Computed values

In the lab, Mn0.5Cr0.5O2 (alloy, orthorhombically distorted rutile, CaCl2 type, Pnnm) shows a saturation moment per atom of 0.107 μB. With r2SCAN+U, we obtain for manganese chromium oxide (MnCrO4) (No. 29) a magnetization M of 0.8 μ_B/atom.
With r2SCAN+U+rVV10, we obtain for potassium manganese oxide (KMnO2) (No. 59) a formation enthalpy of -2.0 eV per atom.
With GGA-PBEsol, we obtain for Nb2ZrC (P63/mmc) a formation enthalpy of -0.3 eV per atom.
In experiments on CaAl2Si2 (P-3m1), the band gap is 0 eV (CaAl2Si2 type, a metal, no gap). With HSE, we obtain for calcium aluminum silicide (CaAl2Si2) (No. 164) a theoretical VBM–CBM gap of 0.0 eV.
Calculations on the Sb_Mo defect in niobium molybdenum sulfide (NbMoS4) (No. 187) (sublattice concentration 1/4) with PBE+D3(BJ) yield a unit-cell parameter a of 3.305 Å, a unit cell dimension c of 11.85 Å, a mean dopant–neighbour distance over the 6 closest atoms of 2.566 Å and a relative change in mean atomic volume of 4.222 %.
Calculations on lanthanum osmium silicide (LaOs2Si2) (No. 139) with GGA-PBE yield a formation enthalpy of -0.7 eV per atom.
With r2SCAN+U+rVV10, we obtain for potassium vanadium tungsten chloride (KVWCl6) (No. 1) a crystallographic density Dx of 3.30 g/cm3 and a decomposition energy (negative if stable) of 32 meV atom⁻¹.
With GGA-PBEsol, we obtain for NiAs-type SnPt (-2.4% biaxial strain parallel to (0001)) an electrical resistivity at 300 K of 8 micro-ohm cm.
Calculations on YBrF (R-3m) with optB86b-vdW yield a theoretical VBM–CBM gap of 0.9 eV.
Calculations on intermetallic ScMgNi (No. 63) with r²SCAN yield an atomic volume of 19 Å³ per atom.
With r²SCAN, we obtain for sodium cobalt hydride (Na2CoH5) (No. 123) a crystallographic density Dx of 2.23 g/cm3, a decomposition energy (negative if stable) of 25 meV atom⁻¹ and a cohesive energy per atom of 2.55 eV per atom.
Calculations on rubidium nickel selenide (Rb2Ni3Se4) (No. 70) with r²SCAN yield a formation enthalpy of -0.8 eV per atom.